DFT results

HSE06 hybrid DFT gives K3Bi2(PO4)3 [C2/c] a calculated least direct gap of 5.35 eV, a calculated band gap with spin-orbit coupling of 4.53 eV and a calculated least direct gap with spin-orbit coupling of 4.54 eV.